Computed values

lanthanum sulfide (Fddd) by DFT (PBEsol) => volume of the unit cell (80 atoms) 2463 Å³
Sn3SSe2 (C2/m) by PET-OMAD-S (machine-learned potential) => volume of the unit cell (Z = 2) 304.8 Å³
Cu<sub>6</sub>SnWS<sub>8</sub> (P-4m2) by DFT (r2SCAN) => volume of the unit cell 299.8 Å³, number of atoms in the cell 16
LiCe4OS6 (P63mc) by DFT (r2SCAN) => volume of the unit cell (Z = 2) 502.3 Å³
YAlOSe<sub>2</sub> (P4/nmm) by DFT (r2SCAN) => volume of the unit cell 192.1 Å³, number of formula units Z 2, volume per atom 19.21 Å³
CoNi<sub>2</sub>RhAl<sub>4</sub> (P4/mmm) by PET-OMat-S (machine-learned potential) => volume of the unit cell 98.93 Å³, number of formula units Z 1
rock-salt InN (Fm-3m) by DFT (PBEsol) => volume of the unit cell (Z = 4) 99.95 Å³, volume per atom 12.49 Å³
Mn<sub>3</sub>Ir (P6<sub>3</sub>/mmc) by DFT (r2SCAN) => volume of the unit cell 113.0 Å³, number of formula units Z 2